Simulation summary

Ta2NbC3 (Cmcm) by r²SCAN -> conventional cell volume 268.4 Å³, number of atoms in the cell 24
AgAlTi2O6 (R-3) by r²SCAN -> conventional cell volume (hexagonal axes) 657.6 Å³, number of formula units Z 6, volume per atom 10.96 Å³
KAg2SbS4 (P3221) by r2SCAN+rVV10 -> conventional cell volume (Z = 3) 615.6 Å³, volume per atom 25.65 Å³
hexagonal perovskite barium vanadium sulfide by PBE -> conventional cell volume 223.5 Å³, number of formula units Z 2
GaAl4As5 (Imm2) by PBEsol -> conventional cell volume 459.6 Å³, number of formula units Z 2, volume per atom 22.98 Å³
Au2ZrOSe4 (P21/m) by r2SCAN+rVV10 -> conventional cell volume (16 atoms) 356.0 Å³
Bi4NI (P3m1) by LDA -> conventional cell volume 332.1 Å³, number of formula units Z 2, volume per atom 27.67 Å³
FeOCl (iron oxychloride) (Pmmn) by BLYP (remark: it relaxed far from the starting structure) -> conventional cell volume (Z = 2) 157.3 Å³, volume per atom 26.22 Å³
ZnSn2O5 (Cmcm) by rigid-ion Morse (force field) -> conventional cell volume (32 atoms) 412.1 Å³
CaIn7Sn (Cmmm) by r²SCAN -> conventional cell volume 946.4 Å³, number of formula units Z 4, volume per atom 26.29 Å³
Be3ZnO4 (Amm2) by PBE -> conventional cell volume 138.3 Å³, number of formula units Z 2, volume per atom 8.645 Å³
Zr12In2BiSb (Fm-3) by r²SCAN -> conventional cell volume (Z = 4) 1448 Å³
LiTlF4 (I41/a) by r²SCAN -> conventional cell volume 282.2 Å³, number of formula units Z 4
BaPO3 (I4/mmm) by PET-OMat-S (machine-learned potential) -> conventional cell volume (Z = 4) 282.8 Å³, volume per atom 14.14 Å³
In2TeS (Ama2) by LDA -> conventional cell volume 852.7 Å³, number of atoms in the cell 32
wurtzite zinc telluride (P63mc) by PET-OMAD-S (machine-learned potential) -> conventional cell volume (Z = 2) 112.1 Å³